[r²SCAN+rVV10 and r²SCAN] BeSe (beryllium selenide) (P-3m1, no. 164): valence-band Fröhlich constant = 0.557, stabilisation energy of the hole polaron = 39 meV, polaron mass for holes = 1.1 m_0, ⟨ħω_LO⟩ = 69 meV
[r²SCAN+rVV10 and r²SCAN] Ba₄TeS₃ (Cmmm, no. 65): valence-band Fröhlich constant = 2.68, stabilisation energy of the hole polaron = 74 meV, polaron mass for holes = 1.2 m_0, ⟨ħω_LO⟩ = 27 meV
[r²SCAN+rVV10 and r²SCAN] KRe2O4F7 (P2/c): valence-band Fröhlich constant = 9.56, ⟨ħω_LO⟩ = 39 meV